DFT results

compound	symmetry	theory	remark	result
glassy titanium aluminum niobium zirconium oxide (Ti0.51Al0.26Nb0.18Zr0.05O1.96)	-	r²SCAN+rVV10	a learned potential made the glass	mass density (ρ) 4.034 g cm⁻³; Young's modulus of elasticity 129.615 GPa; average coordination number of the cations 5.500; average bond length 1.937 Å; formation energy E_f -3.201 eV per atom
Cu5AuSnGe	#25	DFT-r2SCAN	-	calculated density 10.37 g cm⁻³; energy above the lowest-energy combination of other phases 59 meV/atom; E_coh 3.73 eV per atom; Fermi-level density of states 0.23 per eV per atom